Calculated properties

Cd$_{3}$SeS$_{2}$ [P$\bar{3}$m1] by r²SCAN+rVV10 → mass density 6.38 g/cm³, energy relative to competing phases 52 meV atom⁻¹, E$_{coh}$ per atom 2.85 eV per atom
CaCd$_{2}$ZnTe$_{4}$ [R3m] by r2SCAN → mass density 4.918 g/cm³, ⟨d$_{NN}$⟩ 2.795 Å, a-axis lattice constant 4.600 Å, lattice parameter c 46.47 Å, mean Ca-site bond distance (CN = 4) 3.006 Å
TiAsPO6F2 [P3m1] by HSE06+D3 → mass density 3.199 g/cm³, ⟨d$_{NN}$⟩ 1.614 Å, a-axis lattice constant 5.347 Å, mean P–neighbor distance (4 nearest neighbors) 1.516 Å, mean As–neighbor distance (4 nearest neighbors) 1.658 Å
Sc$_{2}$PdGa$_{3}$ [Fmmm] by r2SCAN → mass density 6.42 g/cm³
LaPd$_{5}$ [P6/mmm] by r2SCAN → mass density 10.08 g/cm³, energy relative to competing phases -36 meV atom⁻¹, E$_{coh}$ per atom 4.67 eV per atom, total density of states (TDOS) at E$_{F}$ 0.99 per eV per atom
CrFe$_{2}$Ni$_{9}$ [P4/mmm] by r2SCAN → mass density 8.75 g/cm³
Y$_{2}$SiS [I4$_{1}$/amd] by r2SCAN → mass density 4.243 g/cm³, ⟨d$_{NN}$⟩ 2.852 Å, a-axis lattice constant 5.705 Å, lattice parameter c 11.45 Å, mean S-site bond distance (CN = 6) 2.855 Å
CoRu$_{3}$ [P$\bar{6}$m2] by r2SCAN → mass density 11.61 g/cm³, energy relative to competing phases 72 meV atom⁻¹, E$_{coh}$ per atom 5.83 eV per atom, total density of states (TDOS) at E$_{F}$ 0.91 per eV per atom
FeAl$_{3}$ [P4$_{2}$/mnm] by r2SCAN → mass density 3.74 g/cm³, energy relative to competing phases 19 meV atom⁻¹, E$_{coh}$ per atom 4.07 eV per atom; vs lab value: FeAl3 (monoclinic, C2/m): density 3.95 g/cm³
amorphous Ta$_{2}$O$_{5}$-TeO$_{2}$ (41.3 mol% TeO$_{2}$, balance Ta$_{2}$O$_{5}$) by r²SCAN+rVV10 (remark: a learned potential made the glass) → ρ 6.93 g/cm³
Zr$_{2}$W$_{2}$Mn$_{3}$ [P6/mmm] by r2SCAN → mass density 10.47 g/cm³, energy relative to competing phases 119 meV atom⁻¹, E$_{coh}$ per atom 5.31 eV per atom, total density of states (TDOS) at E$_{F}$ 0.80 per eV per atom
CuAuGeSe3 [P21/c] by r²SCAN+rVV10 → mass density 6.90 g/cm³, energy relative to competing phases 40 meV atom⁻¹, E$_{coh}$ per atom 3.56 eV per atom
Ti$_{9}$Pt$_{2}$C$_{8}$ [I4/mmm] by r2SCAN → mass density 7.24 g/cm³, energy relative to competing phases 28 meV atom⁻¹, E$_{coh}$ per atom 6.98 eV per atom, total density of states (TDOS) at E$_{F}$ 0.21 per eV per atom
rhombohedral GeSe by r²SCAN+D4 → mass density 5.42 g/cm³, energy relative to competing phases 46 meV atom⁻¹; vs lab value: GeSe (orthorhombic, Pnma): density 5.529 g/cm³
MgGa$_{2}$GeN$_{4}$ [Pmn2$_{1}$] by r2SCAN → mass density 5.26 g/cm³, energy relative to competing phases 4 meV atom⁻¹, E$_{coh}$ per atom 4.49 eV per atom
Hf$_{8}$N$_{7}$ [P$\bar{3}$m1] by r2SCAN → mass density 13.64 g/cm³, energy relative to competing phases 73 meV atom⁻¹, E$_{coh}$ per atom 7.37 eV per atom, total density of states (TDOS) at E$_{F}$ 0.36 per eV per atom